Calculated properties

beta-Ga2O3 in C2/m, C on O's site next to Ge on Ga's site by DFT (r2SCAN) (remark: C_O–Ge_Ga(+5) may not be converged; the host may rearrange around C_O–Ge_Ga(+5)) -> trap level E$_t$ − E$_v$ (5+/+) 0.81 eV
melilite-type Ba$_2$CdGe$_2$O$_7$ by r²SCAN with spin–orbit coupling -> energy separation of the spin-split valence bands 0.00 meV, energy separation of the spin-split conduction bands 0.00 meV